r2SCAN run on CrMn2FeN in P4/mmm finished: total magnetic moment per formula unit = 6.43 μB
PBEsol run on Y6RuO12 in R-3 finished: total magnetic moment per formula unit = 2.00 μB
r²SCAN+U run on Ba24Mn7TaO40 in I-4m2 (remark: the magnetic order is undecided) finished: total magnetic moment per formula unit = 4.00 μB
PBEsol+SOC run on BaCrS3 in P63/mmc (remark: other calculations of this phase find no net moment) finished: total magnetic moment per formula unit = 1.80 μB
r2SCAN run on NdIrGe3 in I4mm (remark: 4f moments left out) finished: total magnetic moment per formula unit = 0.00 μB
r²SCANh run on RbLuZnWO6 in P21 finished: total magnetic moment per formula unit = 0.00 μB
r2SCAN run on BiSbO3 in P21 finished: total magnetic moment per formula unit = 0.00 μB
r2SCAN run on Ta3Mn7FeAl in P3m1 finished: total magnetic moment per formula unit = 0.00 μB
HSEsol run on Cs2AgBiBr6 in R-3m finished: total magnetic moment per formula unit = 0.00 μB
PBEsol run on CoAgCu5 in R3m (remark: another spin order may be lower) finished: total magnetic moment per formula unit = 1.58 μB
HSE06 run on Tl2CS3 in C2/c finished: total magnetic moment per formula unit = 0.00 μB
SOGGA11 run on V2Co3Pd in C2 (remark: another spin order may be lower) finished: total magnetic moment per formula unit = 1.84 μB
PBEsol run on Fe3PdC in Pm-3m finished: total magnetic moment per formula unit = 6.19 μB
vdW-DF3-opt2 run on SiAs2Te4 in R-3m finished: total magnetic moment per formula unit = 0.00 μB
r2SCAN run on FeCoNi2 in I4/mmm finished: total magnetic moment per formula unit = 5.97 μB
LDA run on YAl(BO3)2 in R-3 finished: total magnetic moment per formula unit = 0.00 μB